Task: estimate the DFT (r2SCAN) result for CsInF3 in Fm-3m.
Answer: cell volume (Z = 8) 829.2 Å³